DFT results

NaSr4Sb3O12 [P21/c]
functional: r²SCAN
vibrational entropy (50 K): 32 J/(mol K)
vibrational entropy (100 K): 122 J/(mol K)
vibrational entropy (200 K): 302 J/(mol K)
vibrational entropy (298 K): 450 J/(mol K)
vibrational entropy (600 K): 756 J/(mol K)
vibrational entropy (1000 K): 1000 J/(mol K)